Simulation summary

| compound | symmetry | method | result |
|---|---|---|---|
| orthorhombic TiNb6Mo5 | Cmmm, orthorhombic | r2SCAN | ħω_p (intraband, unscreened) 5.65 eV; smallest principal Drude plasma energy ħω_p 4.86 eV; lowest bulk plasmon energy 10.91 eV; plasmonic quality factor −ε1/ε2 at 633 nm 0.10; solar absorptance of an opaque sample 32 %; luminous transmittance of a 10 nm thick film 18 % |
| monoclinic TiIrTe4 | P2/m, monoclinic | r2SCAN+rVV10 | ħω_p (intraband, unscreened) 2.57 eV; smallest principal Drude plasma energy ħω_p 1.24 eV; lowest bulk plasmon energy 18.33 eV; solar absorptance of an opaque sample 57 %; luminous transmittance of a 10 nm thick film 33 %; width of the energy range where the principal components of Re ε differ in sign 0.23 eV |
| hexagonal Ca3PdGa3Sn2 | P-62m, hexagonal | r2SCAN | ħω_p (intraband, unscreened) 3.72 eV; smallest principal Drude plasma energy ħω_p 3.39 eV; lowest bulk plasmon energy 13.03 eV; plasmonic quality factor −ε1/ε2 at 633 nm 0.09; solar absorptance of an opaque sample 42 %; luminous transmittance of a 10 nm thick film 21 % |
| tetragonal Ni3Ga2Al | P4/mmm, tetragonal | r2SCAN | ħω_p (intraband, unscreened) 7.00 eV; smallest principal Drude plasma energy ħω_p 6.69 eV; lowest bulk plasmon energy 17.90 eV; solar absorptance of an opaque sample 38 %; luminous transmittance of a 10 nm thick film 38 %; width of the energy range where the principal components of Re ε differ in sign 0.00 eV |
| tetragonal ZrRu3Ga2 | P4/mmm, tetragonal | r2SCAN | ħω_p (intraband, unscreened) 5.51 eV; smallest principal Drude plasma energy ħω_p 5.13 eV; lowest bulk plasmon energy 20.29 eV; solar absorptance of an opaque sample 47 %; luminous transmittance of a 10 nm thick film 26 %; width of the energy range where the principal components of Re ε differ in sign 0.00 eV |
| orthorhombic La2Pt3Sb | Fmmm, orthorhombic | r2SCAN | ħω_p (intraband, unscreened) 1.73 eV; smallest principal Drude plasma energy ħω_p 1.59 eV; lowest bulk plasmon energy 12.24 eV; solar absorptance of an opaque sample 46 %; luminous transmittance of a 10 nm thick film 26 %; width of the energy range where the principal components of Re ε differ in sign 0.00 eV |
| tetragonal Y3Te4 | I4/mmm, tetragonal | r2SCAN+rVV10 | ħω_p (intraband, unscreened) 3.30 eV; smallest principal Drude plasma energy ħω_p 2.93 eV; lowest bulk plasmon energy 1.16 eV; spectral width of the transmission window above the plasmon 0.45 eV; solar absorptance of an opaque sample 67 %; luminous transmittance of a 10 nm thick film 55 % |
| trigonal RhPtSn2 | P-3m1, trigonal | r2SCAN | ħω_p (intraband, unscreened) 7.13 eV; smallest principal Drude plasma energy ħω_p 5.39 eV; lowest bulk plasmon energy 15.19 eV; plasmonic quality factor −ε1/ε2 at 633 nm 0.93; solar absorptance of an opaque sample 36 % |
| cubic CaYAgAu | F-43m, cubic | r2SCAN | ħω_p (intraband, unscreened) 5.60 eV; lowest bulk plasmon energy 11.26 eV; plasmonic quality factor −ε1/ε2 at 633 nm 1.0; solar absorptance of an opaque sample 34 %; luminous transmittance of a 10 nm thick film 60 %; average interband contribution to Im(ε) in the 800–2500 nm range 16 |
| tetragonal ordered Mg1.5Hg0.5Pt | P4/mmm, tetragonal | r2SCAN | ħω_p (intraband, unscreened) 7.20 eV; smallest principal Drude plasma energy ħω_p 6.77 eV; plasmonic quality factor −ε1/ε2 at 633 nm 1.2; solar absorptance of an opaque sample 22 %; luminous transmittance of a 10 nm thick film 29 %; width of the energy range where the principal components of Re ε differ in sign 0.00 eV |
| rhombohedral Zr2Nb3W | R-3m, rhombohedral | r2SCAN | ħω_p (intraband, unscreened) 4.61 eV; smallest principal Drude plasma energy ħω_p 4.46 eV; lowest bulk plasmon energy 10.24 eV; solar absorptance of an opaque sample 36 %; luminous transmittance of a 10 nm thick film 12 %; width of the energy range where the principal components of Re ε differ in sign 0.00 eV |
| Ag5Ga4Sn | C2/m | r2SCAN | ħω_p (intraband, unscreened) 6.37 eV; smallest principal Drude plasma energy ħω_p 5.36 eV; lowest bulk plasmon energy 10.74 eV; plasmonic quality factor −ε1/ε2 at 633 nm 1.7; solar absorptance of an opaque sample 16 %; luminous transmittance of a 10 nm thick film 17 % |
| tetragonal Sr2Ni3PdGe4 | P-4m2, tetragonal | r2SCAN | ħω_p (intraband, unscreened) 4.66 eV; smallest principal Drude plasma energy ħω_p 3.23 eV; lowest bulk plasmon energy 14.43 eV; plasmonic quality factor −ε1/ε2 at 633 nm 0.71; solar absorptance of an opaque sample 36 %; luminous transmittance of a 10 nm thick film 42 % |
| orthorhombic YPt2Al5 | Immm, orthorhombic | r2SCAN | ħω_p (intraband, unscreened) 5.13 eV; smallest principal Drude plasma energy ħω_p 4.92 eV; lowest bulk plasmon energy 16.29 eV; plasmonic quality factor −ε1/ε2 at 633 nm 0.02; solar absorptance of an opaque sample 39 %; luminous transmittance of a 10 nm thick film 17 % |
| orthorhombic Mg5NbIr6 | Immm, orthorhombic | r2SCAN | ħω_p (intraband, unscreened) 5.34 eV; smallest principal Drude plasma energy ħω_p 4.66 eV; lowest bulk plasmon energy 18.49 eV; solar absorptance of an opaque sample 39 %; luminous transmittance of a 10 nm thick film 22 %; width of the energy range where the principal components of Re ε differ in sign 0.00 eV |
| Ca2LaSe3 | Immm | r2SCAN+rVV10 | ħω_p (intraband, unscreened) 3.50 eV; smallest principal Drude plasma energy ħω_p 3.25 eV; lowest bulk plasmon energy 1.43 eV; spectral width of the transmission window above the plasmon 0.12 eV; solar absorptance of an opaque sample 68 %; luminous transmittance of a 10 nm thick film 89 % |